Computed values

NbS2Br2 (C2/m) by r2SCAN+rVV10 → gap slope with pressure -50.8 meV/GPa, theoretical gap slope with log volume 1.10 eV, theoretical least direct gap slope with log volume 1.00 eV, hydrostatic bulk modulus 21.6 GPa
C$_{10}$H$_{11}$ClN$_{2}$OS (P-1) by r2SCAN+rVV10 → nearest neighbours (C–Cl) 1.80 Å
film of CuAu-I-type MnPt(001) on orthorhombic perovskite BaTiO$_{3}$(100) by r2SCAN+rVV10 → shortest distance across 1.96 Å, interface dipole 0.11 eV
KSrF4 (I41/amd) by r2SCAN → spin polarisation of current -100 %
ordered SnSe$_{0.5}$Te$_{0.5}$ (Cm), ε_[100] = -1%, uniaxial by B3LYP → theoretical smallest direct gap 1.663 eV
orthorhombic Ba2SiO4 (Pnma), Ni on Si's site by r2SCAN with HSE06 band edges → zero phonon line (hole capture at charge -2) 3.91 eV, relaxation energy (hole capture at charge -2) 1.18 eV, mean phonon energy (hole capture at charge -2) 54 meV, lower bound on the Huang Rhys factor (hole capture at charge -2) 22.0, classical barrier to nonradiative capture (hole capture at charge -2) 1.58 eV, emission peak if radiative (hole capture at charge -2) 2.73 eV
MoNi$_{3}$Pd$_{4}$ (I4/mmm), under an applied pressure of 6 GPa by PBEsol → lattice constant a 3.748 Å, lattice constant c 14.52 Å, density 11.36 g/cm³, mean distance to the nearest neighbour 2.585 Å, mean distance from the Pd site to its 12 nearest neighbours 2.623 Å
ZnScInS3 (Cmcm) by r2SCAN → quadrupole coupling size (Sc) 12.7 MHz, highest NQR line (Sc) 2.73 MHz, field gradient Vzz (In) -1.45 ×10²¹ V/m², field gradient's asymmetry (In) 0.83, quadrupole coupling size (In) 27.1 MHz, highest NQR line (In) 4.26 MHz
HfO$_{6}$PtSr$_{2}$ (Fm-3m), under an applied pressure of 5 GPa by r2SCAN → volume 12.7 Å³ per atom
Au$_{3}$SbSr$_{4}$ (I4/mmm) by LDA → energy of formation -0.80 eV per atom
lithium gadolinium tetraphosphate (C2/c) by r2SCAN → bulk modulus 60 GPa
MnS$_{3}$Y (Pnma) by HSE06 → theoretical band gap 0.41 eV